Computed values

crystal  space group  functional  result  measured
CsCrI3  Pbcn, orthorhombic  HSE06  max. abs. magnetic moment per Cr atom (within atomic spheres) 3.70 μ_B  ordered moment 3.16 μB (β, for Cr, 1.2 K, neutron diffraction)
LaTaN3  C2/m, monoclinic  HSE06  max. abs. magnetic moment per N atom (within atomic spheres) 0.14 μ_B  -
Mo4(P4O13)(PO4)(P2O7)  P-1, triclinic  HSE06  max. abs. magnetic moment per Mo atom (within atomic spheres) 1.68 μ_B  -
Na2BaU2O7  I4/mmm, tetragonal  HSE06  max. abs. magnetic moment per U atom (within atomic spheres) 0.84 μ_B  -